First-principles data

C$_{7}$H$_{14}$CdN$_{2}$O$_{11}$P$_{2}$ in P$\bar{1}$, no. 2; r²SCAN+rVV10; effective mass of holes at an angle of 10° to [111] 4.4 m0; hole eff. mass (11° from bc-plane normal) 6.9 m0; effective mass of holes at an angle of 10° to [01$\bar{1}$] 10 m0
Tl3YNp2Se6 in C2/m; r²SCAN+rVV10; electron DOS mass m$_{de}$ 1.4 m0; N$_{C}$ (300 K) 4.1e+19 cm⁻³; CB1–CB2 separation within the CBM spin channel 0.14 eV; energy separation to the opposite-spin conduction band minimum 0.30 eV; hole effective mass 0.98 m0; density-of-states mass m$_{d}$* for holes 1.3 m0
Ca$_{2}$AgZn in Amm2, no. 38; DFT-r2SCAN; luminous transmittance T$_{lum}$ for a 10 nm thin film 45 %; width of the hyperbolic frequency range 0.00 eV; mean imaginary dielectric constant ε₂ due to interband transitions at wavelengths of 800 to 2500 nm 32
TeBr$_{3}$ in Cm, no. 8, at 0.5 gigapascals; optB88-vdW; lowest Γ-point phonon frequency excluding acoustic modes (imaginary reported as negative) 34.18 cm-1
LaHSe2 in P21/m, on the lattice of LaHS2; DFT-r2SCAN; lowest Γ-point phonon frequency excluding acoustic modes (imaginary reported as negative) 51.72 cm-1; mean high-frequency relative permittivity 6.275; direction-averaged n(0) 2.505
K(110) on Ta-ended TaN(10−11) (tungsten carbide structure); r²SCAN+rVV10; work of separation 1.11 J/m²; work of adhesion (capped at twice the metal surface energy) 0.265 J/m²; contact angle 0 °; metal–substrate distance 2.94 Å
CdPaF$_{6}$ in Fm$\bar{3}$m, no. 225; DFT-r2SCAN; electron band mass 2.50 m0
Cd$_{2}$MnI$_{6}$ in P$\bar{3}$1m, no. 162; r²SCAN+U+rVV10; electron affinity of an isolated layer 3.74 eV; monolayer thickness between outermost atomic centers 3.40 Å; single-layer strain on separation from the parent crystal 0.0 %; interlayer d-spacing of the bulk 6.88 Å; minimum interatomic separation between neighbouring layers 4.22 Å
Bi$_{5}$Ga$_{2}$O$_{12}$ in C2/m, no. 12; DFT-r2SCAN; principal EFG component V$_{zz}$ at the Ga site 2.48 ×10²¹ V/m²; asymmetry parameter η of the Ga EFG tensor 0.86; magnitude of e²qQ/h at the Ga site 10.2 MHz; highest ν$_{NQR}$(Ga) 5.72 MHz
CaAg4In in F-43m; DFT-r2SCAN; bulk modulus K 76 GPa
YSc$_{5}$N$_{6}$ in C2/m, no. 12, Mg-for-Y substitution ($\mathrm{Mg_{Y}}$); DFT-HSE06; (0/1−) defect level above the top of the valence band 0.00 eV; (0/1−) defect level below the bottom of the conduction band 0.95 eV
Fm-3m RbF(100) on F-43m ZnSe(110), fit 2; r²SCAN+rVV10 with HSE06 band edges; ΔE$_{v}$ (RbF relative to ZnSe) -1.33 eV; ΔE$_{c}$ (RbF relative to ZnSe) 4.07 eV
Ta2Mo in I4/mmm; RPBE (remark: −1.83 eV on another face); E$_{ad}$ of N using RPBE -2.34 eV
Ca$_{2}$AlSbO$_{6}$ in P2$_{1}$/c, no. 14; r²SCAN+rVV10; calculated density 4.93 g/cm^3; decomposition energy (negative if stable) -23 meV/atom; cohesive energy E$_{c}$ 5.68 eV atom⁻¹
Fe5Al2 in R-3m; DFT-r2SCAN; ε$_{2}$ at 3 eV excluding the intraband (Drude) term 13; ε$_{2}$ at 5 eV excluding the intraband (Drude) term 5.9
ScNiIr in Imma; DFT-r2SCAN; bulk resistivity times mean free path along the axis where the product is largest 12.2 ×10⁻¹⁶ Ω m²
wurtzite InN in P63mc, P on N's site, in equilibrium with the phases into which the crystal would decompose; r²SCAN with HSE06 band edges; formation energy with the Fermi level at midgap 1.78 eV
gamma-SnF2 in P41212; r²SCAN with spin–orbit coupling; energy separation of the spin-split valence bands 0.00 meV; spin splitting of the conduction band 5 meV
Gd2W4O15 in P21/c; r²SCAN+U (remark: without LO-TO splitting); highest phonon wavenumber at q = 0 (without LO–TO splitting) 1008 cm-1
LaScAsTe in R3m, no. 160; DFT-r2SCAN; enthalpy of formation -1.66 eV atom⁻¹
K2Ga2O(PO4)2 in P-1; DFT-r2SCAN; d$_{NN}$(P–O) 1.49 Å; d$_{NN}$(Ga–O) 1.76 Å; d$_{NN}$(K–O) 2.68 Å
Rb$_{3}$NbF$_{7}$ in Cm, no. 8; DFT-HSE06; calculated band gap E$_{g}$ 2.19 eV
CsYCdBr6 in P312; r²SCAN+SOC; atomic volume 41.1 A^3/atom
Cr$_{3}$Ru in Immm, no. 71; DFT-PBEsol; bulk modulus K 293 GPa